Computed values

According to r2SCAN, Ti3Pd2Al3 (Pmmm, #47) has a states at the Fermi level per eV per atom of its element (Ti 3d) of 0.96, a states at the Fermi level per eV per atom of its element (Pd 4d) of 0.22 and a states at the Fermi level per eV per atom of its element (Al 3p) of 0.19.

At the r2SCAN level, Ca3Mg2Al4 (C2/m) shows a volume of 24.2 Å³ per atom.

According to r2SCAN+SOC, Rb2LiRhH6 (P-3m1) has a valence spin splitting of 0.00 meV, a valence spin splitting coefficient α of 0.00 eV Å, a conduction spin splitting of 0.00 meV and a conduction spin splitting coefficient α of 0.00 eV Å.

According to r2SCAN+U, MgNiAs2O7 (102) (P2_1/c, #14) has a surface energy of 0.93 J/m².

According to r2SCAN, ZnInGaSe2S2 (P1, #1) has a hole mass (at 18° from c) of 0.38 m_e, a hole mass (at 18° from a) of 1.7 m_e and a hole mass (at 20° from the normal to the ac plane) of 5.9 m_e.

At the r2SCAN with HSE06 band edges level, an Yb-for-La substitution (Yb_La) in high-temperature La2WO6 (Wyck. 2a, frac. coords. 0 0.04 0) shows a zero phonon line (hole capture at charge -1) of 3.36 eV, a relaxation energy (hole capture at charge -1) of 0.62 eV, a mean phonon energy (hole capture at charge -1) of 64 meV, a lower bound on the Huang Rhys factor (hole capture at charge -1) of 9.7, a classical barrier to nonradiative capture (hole capture at charge -1) of 3.02 eV and an emission peak if radiative (hole capture at charge -1) of 2.74 eV.

According to r2SCAN+rVV10, R-3m NaScO2(0001) on F-43m AlAs(110) has a work of separation of 0.375 J/m², a shortest distance across of 2.89 Å and an interface dipole of -2.10 eV.

According to PBEsol, scheelite-type potassium pertechnetate (under biaxial strain of -0.8% in the (001) plane) has a mean electron effective mass of 2.52 electron masses.

At the r2SCAN+rVV10 level, Tl2PaSb2Se6 (C2/m, #12) shows a field gradient Vzz (Tl) of -6.63 ×10²¹ V/m², a field gradient's asymmetry (Tl) of 0.06, a field gradient Vzz (Sb) of -2.75 ×10²¹ V/m², a field gradient's asymmetry (Sb) of 0.03, a quadrupole coupling size (Sb) of 36.1 MHz and a highest NQR line (Sb) of 10.8 MHz.

According to r2SCAN, Sr3Cu2Si2 (C2/m, #12) has an interband ε2 (3 eV) of 7.5 and an interband ε2 (5 eV) of 5.5.

At the PET-OMAD-S (machine-learned potential) level, LuSc2Ga2N5 (R-3m, #166) shows a bulk modulus of 197 GPa.

According to PBEsol, Ti3Mo2Ni (P4/mmm, #123) (remark: without LO-TO splitting) has a highest zone-center phonon frequency of 285 cm⁻¹.